Calculated properties

With r2SCAN meta-GGA, we obtain for tetragonal PtCuAl<sub>4</sub> (space group P4/mmm) an elastic tensor component C<sub>11</sub> of 190 GPa, an elastic tensor component C<sub>12</sub> of 73.3 GPa, an elastic tensor component C<sub>13</sub> of 93.7 GPa, an elastic tensor component C<sub>33</sub> of 186 GPa, an elastic tensor component C<sub>44</sub> of 59.9 GPa and an elastic tensor component C<sub>66</sub> of 45.6 GPa.
Calculations on orthorhombic La<sub>2</sub>Cu<sub>4</sub>Al<sub>5</sub> (space group Fmmm) with r2SCAN meta-GGA yield an elastic tensor component C<sub>44</sub> of 56.8 GPa, an elastic tensor component C<sub>55</sub> of 77.7 GPa and an elastic tensor component C<sub>66</sub> of 37.8 GPa.
Calculations on Y6Ge2PS3 (space group C2/m) with r2SCAN meta-GGA yield an elastic tensor component C<sub>11</sub> of 178 GPa, an elastic tensor component C<sub>12</sub> of 32.7 GPa, an elastic tensor component C<sub>13</sub> of 31.5 GPa, an elastic tensor component C<sub>22</sub> of 151 GPa, an elastic tensor component C<sub>23</sub> of 61.7 GPa and an elastic tensor component C<sub>33</sub> of 151 GPa.
Calculations on Cu2Au2Zn7 (space group C2/m) with r2SCAN meta-GGA yield an elastic tensor component C<sub>44</sub> of 42.3 GPa, an elastic tensor component C<sub>55</sub> of 57.1 GPa, an elastic tensor component C<sub>66</sub> of 55.5 GPa, an elastic tensor component C<sub>15</sub> of -2.2 GPa, an elastic tensor component C<sub>25</sub> of 2.3 GPa and an elastic tensor component C<sub>35</sub> of -2.8 GPa.
Calculations on monoclinic CoTi(SO<sub>4</sub>)<sub>3</sub> (space group Cc) with r²SCAN+U yield an elastic tensor component C<sub>11</sub> of 95.6 GPa, an elastic tensor component C<sub>12</sub> of 28.3 GPa, an elastic tensor component C<sub>13</sub> of 78.2 GPa, an elastic tensor component C<sub>22</sub> of 91.5 GPa, an elastic tensor component C<sub>23</sub> of 72.7 GPa and an elastic tensor component C<sub>33</sub> of 136 GPa.
Calculations on rhombohedral Ba<sub>2</sub>CaC<sub>6</sub>O<sub>6</sub>N<sub>6</sub> (space group R-3) with r2SCAN meta-GGA yield an elastic tensor component C<sub>15</sub> of -1.0 GPa.
Calculations on monoclinic PbV<sub>6</sub>O<sub>11</sub> (space group Cc) with r²SCAN+U yield an elastic tensor component C<sub>44</sub> of 81.9 GPa, an elastic tensor component C<sub>55</sub> of 89.2 GPa, an elastic tensor component C<sub>66</sub> of 65.8 GPa, an elastic tensor component C<sub>15</sub> of -2.1 GPa, an elastic tensor component C<sub>25</sub> of 4.0 GPa and an elastic tensor component C<sub>35</sub> of -1.9 GPa.
Calculations on AlH2P3O10 (space group P21/c) with r2SCAN meta-GGA yield an elastic tensor component C<sub>11</sub> of 107 GPa, an elastic tensor component C<sub>12</sub> of 29.4 GPa, an elastic tensor component C<sub>13</sub> of 8.8 GPa, an elastic tensor component C<sub>22</sub> of 116 GPa, an elastic tensor component C<sub>23</sub> of 16.6 GPa and an elastic tensor component C<sub>33</sub> of 84.1 GPa.